First-principles data

r²SCAN gives MgAl2S4 (Fd-3m) a phonon entropy Sph(50 K) of 6.3 J/(mol K), a phonon entropy Sph(100 K) of 32.2 J/(mol K), a phonon entropy Sph(200 K) of 100.1 J/(mol K), a phonon entropy Sph(298 K) of 156.1 J/(mol K), a phonon entropy Sph(600 K) of 268.1 J/(mol K) and a phonon entropy Sph(1000 K) of 354.9 J/(mol K).
r2SCAN+rVV10 gives kesterite SnZnAg2Te4 a phonon entropy Sph(50 K) of 80.8 J/(mol K), a phonon entropy Sph(100 K) of 172.8 J/(mol K), a phonon entropy Sph(200 K) of 295.2 J/(mol K), a phonon entropy Sph(298 K) of 371.2 J/(mol K), a phonon entropy Sph(600 K) of 508.8 J/(mol K) and a phonon entropy Sph(1000 K) of 610.4 J/(mol K).
r2SCAN+rVV10 predicts that Mg2BaSb2 (I4/mmm, #139) has a phonon entropy Sph(50 K) of 35.5 J/(mol K), a phonon entropy Sph(100 K) of 84.5 J/(mol K), a phonon entropy Sph(200 K) of 155.0 J/(mol K), a phonon entropy Sph(298 K) of 201.0 J/(mol K), a phonon entropy Sph(600 K) of 286.0 J/(mol K) and a phonon entropy Sph(1000 K) of 349.0 J/(mol K).
r²SCAN gives antifluorite diberyllium carbide (Be2C) a phonon entropy Sph(50 K) of 0.0 J/(mol K), a phonon entropy Sph(100 K) of 0.9 J/(mol K), a phonon entropy Sph(200 K) of 7.5 J/(mol K), a phonon entropy Sph(298 K) of 18.9 J/(mol K), a phonon entropy Sph(600 K) of 54.6 J/(mol K) and a phonon entropy Sph(1000 K) of 88.5 J/(mol K). Measurements on Be2C (Fm-3m) find a standard entropy of 3.9 cal/(mol K) (298 K).
r2SCAN+rVV10 predicts that Ba6TeSe2S3 (C2/m, #12) has a phonon entropy Sph(50 K) of 83 J/(mol K), a phonon entropy Sph(100 K) of 218 J/(mol K), a phonon entropy Sph(200 K) of 402 J/(mol K), a phonon entropy Sph(298 K) of 516 J/(mol K), a phonon entropy Sph(600 K) of 722 J/(mol K) and a phonon entropy Sph(1000 K) of 875 J/(mol K).
r2SCAN+rVV10 gives Bi2SbSe3 (P-3m1, #164) a phonon entropy Sph(50 K) of 53.4 J/(mol K), a phonon entropy Sph(100 K) of 124.8 J/(mol K), a phonon entropy Sph(200 K) of 217.8 J/(mol K), a phonon entropy Sph(298 K) of 275.4 J/(mol K), a phonon entropy Sph(600 K) of 378.6 J/(mol K) and a phonon entropy Sph(1000 K) of 454.8 J/(mol K).
r2SCAN+U gives dolomite-type MnSnB2O6 a phonon entropy Sph(50 K) of 6 J/(mol K), a phonon entropy Sph(100 K) of 30 J/(mol K), a phonon entropy Sph(200 K) of 90 J/(mol K), a phonon entropy Sph(298 K) of 145 J/(mol K), a phonon entropy Sph(600 K) of 275 J/(mol K) and a phonon entropy Sph(1000 K) of 389 J/(mol K).
r²SCAN predicts that calcium heptafluorotantalate (CaTaF7) (P2_1/m, #11) has a phonon entropy Sph(50 K) of 19.8 J/(mol K), a phonon entropy Sph(100 K) of 61.2 J/(mol K), a phonon entropy Sph(200 K) of 144.0 J/(mol K), a phonon entropy Sph(298 K) of 211.5 J/(mol K), a phonon entropy Sph(600 K) of 351.9 J/(mol K) and a phonon entropy Sph(1000 K) of 462.6 J/(mol K).
r²SCAN gives KCa12Si4O26S2F (R-3m, #166) a phonon entropy Sph(50 K) of 46 J/(mol K), a phonon entropy Sph(100 K) of 202 J/(mol K), a phonon entropy Sph(200 K) of 557 J/(mol K), a phonon entropy Sph(298 K) of 856 J/(mol K), a phonon entropy Sph(600 K) of 1513 J/(mol K) and a phonon entropy Sph(1000 K) of 2056 J/(mol K).
r²SCAN predicts that InSc2S4 (Fd-3m, #227) has a phonon entropy Sph(50 K) of 18.9 J/(mol K), a phonon entropy Sph(100 K) of 62.3 J/(mol K), a phonon entropy Sph(200 K) of 146.3 J/(mol K), a phonon entropy Sph(298 K) of 207.2 J/(mol K), a phonon entropy Sph(600 K) of 323.4 J/(mol K) and a phonon entropy Sph(1000 K) of 411.6 J/(mol K).
r²SCAN predicts that HgAg2GeS4 (I-42m, #121) has a phonon entropy Sph(50 K) of 72.0 J/(mol K), a phonon entropy Sph(100 K) of 140.0 J/(mol K), a phonon entropy Sph(200 K) of 242.4 J/(mol K), a phonon entropy Sph(298 K) of 313.6 J/(mol K), a phonon entropy Sph(600 K) of 447.2 J/(mol K) and a phonon entropy Sph(1000 K) of 548.0 J/(mol K).
r2SCAN+rVV10 gives HgAg2SiTe3Se (Cm, #8) a phonon entropy Sph(50 K) of 92.0 J/(mol K), a phonon entropy Sph(100 K) of 180.0 J/(mol K), a phonon entropy Sph(200 K) of 296.8 J/(mol K), a phonon entropy Sph(298 K) of 371.2 J/(mol K), a phonon entropy Sph(600 K) of 507.2 J/(mol K) and a phonon entropy Sph(1000 K) of 608.0 J/(mol K).
r²SCAN predicts that zinc monosulfide (ZnS) (P3m1, #156) has a phonon entropy Sph(50 K) of 5.8 J/(mol K), a phonon entropy Sph(100 K) of 18.2 J/(mol K), a phonon entropy Sph(200 K) of 41.2 J/(mol K), a phonon entropy Sph(298 K) of 58.4 J/(mol K), a phonon entropy Sph(600 K) of 91.4 J/(mol K) and a phonon entropy Sph(1000 K) of 116.4 J/(mol K). As measured, ZnS (phase not stated) has a standard entropy of 57.7 J/(mol K) (298 K).
r2SCAN+U gives Co2SrO4 (P2_1/m, #11) a phonon entropy Sph(50 K) of 3.5 J/(mol K), a phonon entropy Sph(100 K) of 18.9 J/(mol K), a phonon entropy Sph(200 K) of 63.7 J/(mol K), a phonon entropy Sph(298 K) of 107.8 J/(mol K), a phonon entropy Sph(600 K) of 209.3 J/(mol K) and a phonon entropy Sph(1000 K) of 293.3 J/(mol K).
r²SCAN gives scandium orthotantalate (ScTaO4) (Pnc2, #30) a phonon entropy Sph(50 K) of 5.4 J/(mol K), a phonon entropy Sph(100 K) of 22.8 J/(mol K), a phonon entropy Sph(200 K) of 66.0 J/(mol K), a phonon entropy Sph(298 K) of 105.6 J/(mol K), a phonon entropy Sph(600 K) of 194.4 J/(mol K) and a phonon entropy Sph(1000 K) of 267.0 J/(mol K).
r2SCAN+rVV10 gives MoCs2Se4 (Pnma, #62) a phonon entropy Sph(50 K) of 81.2 J/(mol K), a phonon entropy Sph(100 K) of 163.1 J/(mol K), a phonon entropy Sph(200 K) of 265.3 J/(mol K), a phonon entropy Sph(298 K) of 330.4 J/(mol K), a phonon entropy Sph(600 K) of 448.7 J/(mol K) and a phonon entropy Sph(1000 K) of 537.6 J/(mol K).
r²SCAN gives AlAuTi (P6_3/mmc, #194) a phonon entropy Sph(50 K) of 11.7 J/(mol K), a phonon entropy Sph(100 K) of 34.5 J/(mol K), a phonon entropy Sph(200 K) of 72.6 J/(mol K), a phonon entropy Sph(298 K) of 99.0 J/(mol K), a phonon entropy Sph(600 K) of 149.1 J/(mol K) and a phonon entropy Sph(1000 K) of 186.9 J/(mol K).
r²SCAN predicts that CaMg2ZnF8 (Cmmm) has a phonon entropy Sph(50 K) of 16 J/(mol K), a phonon entropy Sph(100 K) of 65 J/(mol K), a phonon entropy Sph(200 K) of 178 J/(mol K), a phonon entropy Sph(298 K) of 270 J/(mol K), a phonon entropy Sph(600 K) of 461 J/(mol K) and a phonon entropy Sph(1000 K) of 608 J/(mol K).
r2SCAN+rVV10 gives In2TeS4 (I4/m, #87) a phonon entropy Sph(50 K) of 37.8 J/(mol K), a phonon entropy Sph(100 K) of 92.4 J/(mol K), a phonon entropy Sph(200 K) of 180.6 J/(mol K), a phonon entropy Sph(298 K) of 242.2 J/(mol K), a phonon entropy Sph(600 K) of 359.1 J/(mol K) and a phonon entropy Sph(1000 K) of 447.3 J/(mol K).
r2SCAN+U predicts that CrBa2SbO6 (Fm-3m, #225) has a phonon entropy Sph(50 K) of 11 J/(mol K), a phonon entropy Sph(100 K) of 51 J/(mol K), a phonon entropy Sph(200 K) of 140 J/(mol K), a phonon entropy Sph(298 K) of 214 J/(mol K), a phonon entropy Sph(600 K) of 369 J/(mol K) and a phonon entropy Sph(1000 K) of 492 J/(mol K).
r2SCAN+rVV10 gives YSbSe3 (P2_1/m, #11) a phonon entropy Sph(50 K) of 28.5 J/(mol K), a phonon entropy Sph(100 K) of 79.5 J/(mol K), a phonon entropy Sph(200 K) of 153.0 J/(mol K), a phonon entropy Sph(298 K) of 200.0 J/(mol K), a phonon entropy Sph(600 K) of 285.5 J/(mol K) and a phonon entropy Sph(1000 K) of 349.0 J/(mol K).
r²SCAN gives InNiLa (P-62m, #189) a phonon entropy Sph(50 K) of 21.3 J/(mol K), a phonon entropy Sph(100 K) of 57.3 J/(mol K), a phonon entropy Sph(200 K) of 104.1 J/(mol K), a phonon entropy Sph(298 K) of 132.9 J/(mol K), a phonon entropy Sph(600 K) of 184.5 J/(mol K) and a phonon entropy Sph(1000 K) of 222.6 J/(mol K).
r²SCAN predicts that LuBa2SbO6 (Fm-3m, #225) has a phonon entropy Sph(50 K) of 21 J/(mol K), a phonon entropy Sph(100 K) of 75 J/(mol K), a phonon entropy Sph(200 K) of 173 J/(mol K), a phonon entropy Sph(298 K) of 248 J/(mol K), a phonon entropy Sph(600 K) of 404 J/(mol K) and a phonon entropy Sph(1000 K) of 527 J/(mol K).
r²SCAN predicts that ZnBa2B6O12 (P-1, #2) has a phonon entropy Sph(50 K) of 38 J/(mol K), a phonon entropy Sph(100 K) of 116 J/(mol K), a phonon entropy Sph(200 K) of 254 J/(mol K), a phonon entropy Sph(298 K) of 365 J/(mol K), a phonon entropy Sph(600 K) of 626 J/(mol K) and a phonon entropy Sph(1000 K) of 859 J/(mol K).
r²SCAN predicts that SnPtTh (F-43m, #216) has a phonon entropy Sph(50 K) of 21.0 J/(mol K), a phonon entropy Sph(100 K) of 56.4 J/(mol K), a phonon entropy Sph(200 K) of 102.9 J/(mol K), a phonon entropy Sph(298 K) of 131.7 J/(mol K), a phonon entropy Sph(600 K) of 183.6 J/(mol K) and a phonon entropy Sph(1000 K) of 221.7 J/(mol K).
r²SCAN gives CrNb4Si3 (I4/mcm, #140) a phonon entropy Sph(50 K) of 7.2 J/(mol K), a phonon entropy Sph(100 K) of 43.2 J/(mol K), a phonon entropy Sph(200 K) of 127.2 J/(mol K), a phonon entropy Sph(298 K) of 193.6 J/(mol K), a phonon entropy Sph(600 K) of 323.2 J/(mol K) and a phonon entropy Sph(1000 K) of 423.2 J/(mol K).
r2SCAN+rVV10 gives Cd4BeSe5 (I-4) a phonon entropy Sph(50 K) of 69 J/(mol K), a phonon entropy Sph(100 K) of 161 J/(mol K), a phonon entropy Sph(200 K) of 296 J/(mol K), a phonon entropy Sph(298 K) of 386 J/(mol K), a phonon entropy Sph(600 K) of 554 J/(mol K) and a phonon entropy Sph(1000 K) of 680 J/(mol K).
r²SCAN predicts that tripotassium sodium disulfate (K3Na(SO4)2) (P-3m1, #164) has a phonon entropy Sph(50 K) of 38 J/(mol K), a phonon entropy Sph(100 K) of 116 J/(mol K), a phonon entropy Sph(200 K) of 242 J/(mol K), a phonon entropy Sph(298 K) of 335 J/(mol K), a phonon entropy Sph(600 K) of 532 J/(mol K) and a phonon entropy Sph(1000 K) of 696 J/(mol K).
r2SCAN+U gives SrFe3P3O12 (Imma, #74) a phonon entropy Sph(50 K) of 17 J/(mol K), a phonon entropy Sph(100 K) of 74 J/(mol K), a phonon entropy Sph(200 K) of 207 J/(mol K), a phonon entropy Sph(298 K) of 321 J/(mol K), a phonon entropy Sph(600 K) of 580 J/(mol K) and a phonon entropy Sph(1000 K) of 802 J/(mol K).
r²SCAN predicts that YAg3Ti4O12 (Im-3) has a phonon entropy Sph(50 K) of 38 J/(mol K), a phonon entropy Sph(100 K) of 128 J/(mol K), a phonon entropy Sph(200 K) of 310 J/(mol K), a phonon entropy Sph(298 K) of 458 J/(mol K), a phonon entropy Sph(600 K) of 770 J/(mol K) and a phonon entropy Sph(1000 K) of 1016 J/(mol K).
r²SCAN gives Cd2GeP4 (Pnma, #62) a phonon entropy Sph(50 K) of 28.0 J/(mol K), a phonon entropy Sph(100 K) of 74.9 J/(mol K), a phonon entropy Sph(200 K) of 154.7 J/(mol K), a phonon entropy Sph(298 K) of 213.5 J/(mol K), a phonon entropy Sph(600 K) of 327.6 J/(mol K) and a phonon entropy Sph(1000 K) of 415.1 J/(mol K).
r²SCAN gives WTi (P2_1/m, #11) a phonon entropy Sph(50 K) of 5.0 J/(mol K), a phonon entropy Sph(100 K) of 19.8 J/(mol K), a phonon entropy Sph(200 K) of 46.0 J/(mol K), a phonon entropy Sph(298 K) of 64.2 J/(mol K), a phonon entropy Sph(600 K) of 97.8 J/(mol K) and a phonon entropy Sph(1000 K) of 123.2 J/(mol K).